DFT results

When RbKSe6 [C2/m] is calculated with SG4, the unit cell volume (16 atoms) is 489.3 Å³ and the volume per atom is 30.58 Å³.
When the indium gallium oxide InGaO₂ [Amm2, orthorhombic] is calculated with r²SCAN+rVV10, the unit cell volume is 465.0 Å³, the number of formula units Z is 8 and the volume per atom is 14.53 Å³.
We ran r2SCAN meta-GGA on the Sc-Rh-Cu compound Sc₃RhCu [Cmcm, orthorhombic] and found that its unit cell volume (Z = 4) is 374.0 Å³.
When CoSc4Cl5 [C2/m] is calculated with r2SCAN meta-GGA, the unit cell volume is 442.8 Å³ and the number of formula units Z is 2.
We ran GGA-PBEsol on Co₄AlSiO₈ [F-43m, cubic] and found that its unit cell volume (Z = 4) is 533.7 Å³.
We ran r2SCAN meta-GGA on the sodium cadmium vanadium oxide NaCdVO₄ [Cmcm, orthorhombic] and found that its unit cell volume is 374.4 Å³ and its number of formula units Z is 4.
We ran r2SCAN meta-GGA on the dysprosium iridium germanide Dy₂Ir₃Ge₅ [Ibam, orthorhombic] and found that its unit cell volume (Z = 4) is 714.4 Å³.
When Ga4AlSb5 [R3m] is calculated with PET-OMAD-S+D3(BJ) (machine-learned potential), the unit cell volume (hexagonal axes) is 829.1 Å³ and the number of atoms in the cell is 30.
When the manganese iron gallium germanide Mn₄Fe₅Ga₂Ge₃ [Cmmm, orthorhombic] is calculated with r2SCAN meta-GGA, the unit cell volume is 370.2 Å³ and the number of formula units Z is 2.
We ran r2SCAN meta-GGA on the Ba-Zn-Al compound BaZn₃Al₂ [Cmcm, orthorhombic] and found that its unit cell volume is 488.9 Å³ and its number of atoms in the cell is 24.
We ran r²SCAN+rVV10 on TlSbS₂ [R-3m, rhombohedral] and found that its unit cell volume (hexagonal axes) is 305.6 Å³ and its number of atoms in the cell is 12.
When YZrCu2Ge2 [P-6m2] is calculated with SOGGA11, the unit cell volume is 114.6 Å³ and the number of formula units Z is 1.
We ran SevenNet-0 (machine-learned potential) on Rb₂SiF₆ [Fm-3m, cubic] and found that its unit cell volume (36 atoms) is 635.8 Å³.
We ran HISS on orthorhombic perovskite YGaO₃ and found that its unit cell volume is 215.9 Å³ and its number of atoms in the cell is 20.
When the mercury zinc telluride Hg₃ZnTe₄ [Amm2, orthorhombic] is calculated with GGA-PBEsol, the unit cell volume is 525.7 Å³, the number of formula units Z is 2 and the volume per atom is 32.86 Å³.
We ran vdW-DF-cx on GeS2 [Pa-3] and found that its unit cell volume (12 atoms) is 220.9 Å³.
We ran r²SCAN+rVV10 on the rubidium aluminum thorium sulfide RbAlThS₄ [P2₁/m, monoclinic] and found that its unit cell volume (14 atoms) is 370.2 Å³.
When 1T-HfS₂ [P-3m1, trigonal] is calculated with PET-OMat-S+D3(BJ) (machine-learned potential), the unit cell volume (3 atoms) is 64.51 Å³ and the volume per atom is 21.50 Å³.
When the Mo-W compound MoW [Cmmm, orthorhombic] is calculated with SevenNet-l3i5 (machine-learned potential), the unit cell volume is 64.34 Å³, the number of formula units Z is 2 and the volume per atom is 16.08 Å³.
We ran r2SCAN meta-GGA on TlSe-type In₀.₅Ga₀.₅Se [I4/mcm, tetragonal] and found that its unit cell volume is 417.4 Å³, its number of atoms in the cell is 16 and its volume per atom is 26.09 Å³.
When the Os-Al compound Os₄Al [I4/m, tetragonal] is calculated with PET-MAD-S 1.6 (machine-learned potential), the unit cell volume is 140.3 Å³ and the number of atoms in the cell is 10.
When hexagonal ZrO is calculated with MACE-MPA-0 (machine-learned potential), the unit cell volume is 78.85 Å³, the number of formula units Z is 3 and the volume per atom is 13.14 Å³.
We ran r2SCAN meta-GGA on LuSBr [R-3m] and found that its unit cell volume (hexagonal axes) is 499.1 Å³, its number of formula units Z is 6 and its volume per atom is 27.73 Å³.
We ran GGA-PBEsol on Ba2MgCd3Ge4 [C222] and found that its unit cell volume is 482.9 Å³ and its number of formula units Z is 2.
When the yttrium gallium nitride Y₃GaN [Pm-3m, cubic] is calculated with MACE-MPA-0 (machine-learned potential), the unit cell volume is 107.3 Å³ and the number of formula units Z is 1.
We ran GGA-PBEsol on Lu₂S₂O₆ClF [Pm, monoclinic] and found that its unit cell volume is 210.8 Å³ and its number of atoms in the cell is 12.
We ran PET-MAD-S 1.6+D3(BJ) (machine-learned potential) on C₇H₅BrO₂ [P2₁, monoclinic] and found that its unit cell volume (Z = 2) is 326.2 Å³.
When the magnesium zinc bromide MgZnBr₄ [Cmmm, orthorhombic] is calculated with DFT-LDA, the unit cell volume is 292.4 Å³ and the number of formula units Z is 2.
We ran r2SCAN meta-GGA on the sodium yttrium nickel hydride NaYNiH₆ [F-43m, cubic] and found that its unit cell volume (36 atoms) is 317.2 Å³.
When the Fe-Co-Ni compound FeCoNi [I4mm, tetragonal] is calculated with EAM (force field), the unit cell volume (Z = 2) is 67.87 Å³ and the volume per atom is 11.31 Å³.
We ran MACE-MPA-0 (machine-learned potential) on hemusite (Cu₆SnMoS₈) and found that its unit cell volume is 1284 Å³ and its number of formula units Z is 4.
When the potassium lithium mercury sulfide KLiHgS₂ [I-4m2, tetragonal] is calculated with r2SCAN meta-GGA, the unit cell volume is 233.4 Å³, the number of atoms in the cell is 10 and the volume per atom is 23.34 Å³.